DFT results

Calculations on NbVHfN$_{3}$ (I4mm, no. 107) with r²SCAN (remark: not the ground state; doubtful) yield a theoretical density of 9.564 g/cm^3, a mean NN distance of 2.109 Å, a lattice constant a of 3.080 Å, a unit-cell parameter c of 13.33 Å and a mean bond length between the V site and its 6 nearest neighbours of 2.206 Å.
With r2SCAN+rVV10, we obtain for Cs2O (P-3m1) (remark: without LO-TO splitting) a highest Γ-point phonon frequency of 296 1/cm.